1. MoSTe (#160): DFT (LDA) cell volume (hexagonal axes, Z = 3) 179.9 Å³, volume per atom 19.99 Å³
2. Ir2AlGa (#123): DFT-PBEsol cell volume 54.35 Å³, number of formula units Z 1, volume per atom 13.59 Å³
3. NaAlSiO4 (#82): DFT-r2SCAN cell volume 185.7 Å³, number of formula units Z 2
4. Sc2GeSnO7 (Cm): vdW-DF-cx cell volume 294.9 Å³, number of formula units Z 2
5. Bi2MgTiO6 (#146): DFT-r2SCAN cell volume (hexagonal axes, 30 atoms) 378.3 Å³, volume per atom 12.61 Å³
6. CdP4 (#14): DFT-PBE cell volume (Z = 2) 211.1 Å³
7. Cu3VO3 (P-3): r2SCAN+U cell volume 313.6 Å³, number of atoms in the cell 28
8. PtPdSnSi (#26): DFT-PBEsol cell volume (Z = 2) 137.2 Å³
9. Mg4Ag15In (#123): DFT-r2SCAN cell volume 353.0 Å³, number of atoms in the cell 20
10. ZrTe2 (#227): DFT-PBEsol cell volume (48 atoms) 1429 Å³, volume per atom 29.78 Å³
11. Y4NO3 (#221): SevenNet-l3i5 (machine-learned potential) cell volume (8 atoms) 114.2 Å³
12. Al6N5As (#157): DFT-r2SCAN cell volume (12 atoms) 142.8 Å³
13. CoPd (#166): DFT-PBEsol cell volume (hexagonal axes, Z = 3) 76.92 Å³
14. CaNiSiGe2 (#107): DFT-PBEsol cell volume (10 atoms) 171.1 Å³
15. Li2AlSb (#216): DFT-PBEsol cell volume 319.2 Å³, number of formula units Z 4
16. LaZn2Ga (Pmma): DFT-r2SCAN cell volume 163.0 Å³, number of formula units Z 2
17. Ni9Zn2Ga6Al (#1): DFT-r2SCAN cell volume (18 atoms) 212.8 Å³
18. ordered Mg0.2Hg0.4Cd0.4Se (#5): r2SCAN+rVV10 cell volume (20 atoms) 562.2 Å³
19. BaSrMgS2I2 (I4mm): DFT-HSE06 cell volume 431.5 Å³, number of atoms in the cell 14
20. Ba2AgAu4Bi3 (#115): PBEsol+D3(BJ) cell volume 257.8 Å³, number of formula units Z 1, volume per atom 25.78 Å³
21. cubic In2Ge2O7: PET-OMat-S (machine-learned potential) cell volume 964.8 Å³, number of formula units Z 8
22. CuAsTe2 (#9): r2SCAN+rVV10 cell volume 441.8 Å³, number of atoms in the cell 16
23. NaTlCl3 (#225): DFT (LDA) cell volume 1252 Å³, number of atoms in the cell 40
24. LiAgO (#216): rSCAN cell volume (Z = 4) 153.7 Å³, volume per atom 12.81 Å³